According to r2SCAN+rVV10, trigonal Cu$_2$Mo$_2$Te$_5$ in P3, No. 143 has a volume of the conventional unit cell of 1280 Å³ and a number of formula units Z of 6.